Calculated properties

1. C6H5I2N [P212121]: rVV10 unit cell volume (56 atoms) 789.9 Å³, volume per atom 14.11 Å³
2. O6Se2Si [P21/c]: PBEsol cell volume (18 atoms) 227.8 Å³, volume per atom 12.66 Å³